First-principles data

* LiCaP (#189): PET-MAD-S 1.6+D3(BJ) (machine-learned potential) volume of the conventional unit cell (9 atoms) 171.1 Å³
* ZnAl2B6 (#191): GGA-PBEsol volume of the conventional unit cell (9 atoms) 77.32 Å³
* theta-TaN (#187): GGA-PBE volume of the conventional unit cell 21.88 Å³, number of formula units Z 1, volume per atom 10.94 Å³
* SrSiS3 (#221): HSE volume of the conventional unit cell 99.41 Å³, number of formula units Z 1, volume per atom 19.88 Å³
* Mo3Re (#123): GGA-PBEsol volume of the conventional unit cell (4 atoms) 60.67 Å³
* TaRe (#221): r²SCAN volume of the conventional unit cell (2 atoms) 32.36 Å³
* Mg2Cu3P (#194): PET-OMat-S (machine-learned potential) volume of the conventional unit cell 171.3 Å³, number of formula units Z 2
* LiI (Fm-3m): SCAN volume of the conventional unit cell (Z = 4) 216.1 Å³
* Na3CmO4 (#69): r²SCAN volume of the conventional unit cell (64 atoms) 836.5 Å³
* W2SSe3 (#156): GFN1-xTB (tight binding) volume of the conventional unit cell 109.9 Å³, number of formula units Z 1
* InAlP2 (P-4m2): GGA-PBEsol volume of the conventional unit cell 182.3 Å³, number of atoms in the cell 8
* NbCrPd14 (#123): r²SCAN volume of the conventional unit cell 239.7 Å³, number of atoms in the cell 16
* Ho3Ag4Sn4 (#71): r²SCAN volume of the conventional unit cell 503.6 Å³, number of atoms in the cell 22
* BaZnCl4 (#52): r2SCAN+rVV10 volume of the conventional unit cell 670.6 Å³, number of formula units Z 4, volume per atom 27.94 Å³
* SrZn2AlGe (#5): r²SCAN volume of the conventional unit cell (10 atoms) 200.9 Å³
* Sr2CaAl (#99): r²SCAN volume of the conventional unit cell 159.9 Å³, number of atoms in the cell 4
* NbReO6 (#99): r2SCAN+rVV10 volume of the conventional unit cell (Z = 1) 113.8 Å³, volume per atom 14.22 Å³
* Sr2FeCuP2 (#187): MS0 (remark: not the ground state; doubtful: the cell isn't fully relaxed) volume of the conventional unit cell 127.6 Å³, number of atoms in the cell 6
* WNi5Rh2 (#12): r²SCAN volume of the conventional unit cell 192.6 Å³, number of formula units Z 2
* LuClBr2 (#12): optB88-vdW volume of the conventional unit cell 484.7 Å³, number of formula units Z 4
* anatase (TiO2): Buckingham (force field) volume of the conventional unit cell (Z = 4) 136.0 Å³
* Co2VSe3 (#11): r2SCAN+rVV10 volume of the conventional unit cell (12 atoms) 232.1 Å³, volume per atom 19.34 Å³
* BaCaAg2SeTeF2 (#44): GGA-PBEsol volume of the conventional unit cell (32 atoms) 676.0 Å³
* ordered Sr0.5Ca0.5IrO3 (#38): SevenNet-l3i5 (machine-learned potential) volume of the conventional unit cell (20 atoms) 243.6 Å³, volume per atom 12.18 Å³